Computed values

tetragonal Co2Ni3Ag (P4/mmm), biaxial ε∥ = -1.5%, (001) plane by PBEsol+DMFT -> Sommerfeld coefficient 147.48 mJ/(mol K²)
VF2Cl2 (P2/c), at 4.5 GPa by PBEsol+DMFT -> Sommerfeld coefficient 77.10 mJ/(mol K²)
Ni2SnTe2, two-dimensional structure, 2L, parallel orientation, Te eclipsing Te by PBEsol+DMFT -> Sommerfeld coefficient 7.840 mJ/(mol K²)
hexagonal Rh6ZnGaSn4 (P6/mmm), lattice fixed to that of Co6ZnGaSn4 by PBEsol+DMFT -> Sommerfeld coefficient 18.71 mJ/(mol K²)
rhombohedral SrNbO3 (R-3c) by PBEsol+DMFT -> Sommerfeld coefficient 4.250 mJ/(mol K²)
orthorhombic CrFe2Pd2 (Fmmm) by PBEsol+DMFT -> Sommerfeld coefficient 72.65 mJ/(mol K²)
WHfNbO6 (P1), on the lattice of WHfTiO6 by PBEsol+DMFT -> Sommerfeld coefficient 18.711 mJ/(mol K²)
paramontroseite vanadium dioxide (VO2), biaxial ε∥ = -1%, (001) plane by PBEsol+DMFT -> Sommerfeld coefficient 27.312 mJ/(mol K²)
monoclinic Sr2Ni2As2N (C2/m) by PBEsol+DMFT -> Sommerfeld coefficient 11.151 mJ/(mol K²)
Fe3As2 (P-3m1), on the lattice of Ru3As2 by PBEsol+DMFT -> Sommerfeld coefficient 102.35 mJ/(mol K²)
MoCu3S4 (Ima2) by PBEsol+DMFT -> Sommerfeld coefficient 9.112 mJ/(mol K²)
Nb2HfC3 (Immm) by PBEsol+DMFT -> Sommerfeld coefficient 4.500 mJ/(mol K²)